Crystal  Space group  Theory  μn at 600 K from AMSET [cm2/V·s]  Maximum n-type power factor at 600 K (AMSET) [μW/(cm K²)]  AMSET thermopower at n = 10¹⁹ cm⁻³ and T = 600 K [μV K⁻¹]  Maximum figure of merit zT under electron doping at 600 K using an assumed lattice thermal conductivity  AMSET-calculated n-type mobility at 600 K along the axis with the second-highest mobility [cm2/V·s]  Intrinsic electron–polar-phonon scattering rate at 600 K [per ps]
ordered Cd0.75Zn0.25Se  No. 215  AMSET without the carriers' screening of phonons (r²SCAN's bands fitted to HSE06's, with spin-orbit coupling)  161  3.9  -143  0.20  161  78.4